YPdAs [No. 186] was studied in optB88-vdW, where its cell volume equals 121.5 Å³ and its number of formula units Z equals 2.
Within PET-OMAD-S+D3(BJ) (machine-learned potential), InGa3Se4 [No. 156] is found to have a unit cell volume of 191.1 Å³ and a number of formula units Z of 1.
Within PBE+D3(BJ), ordered AlAs0.25Sb0.75 [No. 215] is found to have a unit cell volume of 219.8 Å³ and a number of atoms in the cell of 8.
K5H4Cl [No. 71] was studied in PBEsol, where its cell volume equals 485.3 Å³ and its number of atoms in the cell equals 20.
Within r2SCAN, Co3CuNi4 [P4/mmm] is found to have a cell volume V of 85.99 Å³ and a number of atoms in the cell of 8.
Within r2SCAN, Sr6CaTa4V2O21 [C2] is found to have a unit-cell volume of 865.0 Å³, a number of atoms in the cell of 68 and a volume per atom of 12.72 Å³.
LiC2 [No. 191] was studied in r2SCAN, where its cell volume V (Z = 1) equals 20.04 Å³.
Within rev-vdW-DF2, Ta5W [No. 65] is found to have a unit cell volume (Z = 2) of 210.8 Å³ and a volume per atom of 17.56 Å³.
BaCl2 [No. 62] was studied in LDA, where its cell volume V equals 322.8 Å³ and its number of formula units Z equals 4.
Within r2SCAN, SrZn [No. 62] is found to have a volume of the unit cell (8 atoms) of 251.6 Å³.
Au7GeTcSb7F48 [No. 1] was studied in r2SCAN+rVV10, where its unit-cell volume (Z = 1) equals 935.0 Å³.
La3MoO7 [No. 31] was studied in r2SCAN+U, where its conventional cell volume equals 656.0 Å³ and its number of atoms in the cell equals 44.
Within PBEsol, Hf2TaNbSi2 [No. 71] (remark: doubtful: it relaxed to a cell whose proportions differ from the given one's by over 8%) is found to have a cell volume of 208.6 Å³ and a number of formula units Z of 2.
Within r2SCAN, MgHfAu6 [No. 12] is found to have a unit cell volume (16 atoms) of 282.6 Å³.
Ba2YNbO5(O2) [No. 8] was studied in r2SCAN, where its unit cell volume equals 322.1 Å³, its number of atoms in the cell equals 22 and its volume per atom equals 14.64 Å³.
Within SevenNet-l3i5+D3(BJ) (machine-learned potential), C30H18 [No. 15] is found to have a cell volume V of 1977 Å³ and a number of formula units Z of 4.